When tetragonal Ti3Ni4Sb4 in I-42m is calculated with r2SCAN+SOC (remark: The undoped crystal's own electrons and holes change the coefficient by 10 μV/K or more up to 10¹⁸ per cm³ at 600 K and up to 10²⁰ at 900 K, and the second set's often at heavier doping and lower temperature too. Those values, of which some even have their sign reversed, hang on the gap, and on giving electrons and holes the same relaxation time. HSE06 gives these bands a gap of 0.81 eV), the 600 K conductivity-to-relaxation-time ratio (undoped) is 0.014 ×10¹⁸ per Ω m s and the 900 K conductivity-to-relaxation-time ratio (undoped) is 0.26 ×10¹⁸ per Ω m s.